Simulation summary

Ba2AsNbO6 (space group P4/mmm) / DFT (PBEsol) / cell volume V 138.2 Å³ / number of formula units Z 1
ZrSi (space group Fm-3m) / MS2 / conventional cell volume 156.4 Å³ / number of formula units Z 4
Sc3Sb2O2 (space group C2/m) / DFT (r2SCAN) / volume of the unit cell 272.6 Å³ / number of formula units Z 2
Bi2O(SO4)Cl2 (space group C2/c) / DFT (r2SCAN) / unit cell volume 701.2 Å³ / number of atoms in the cell 40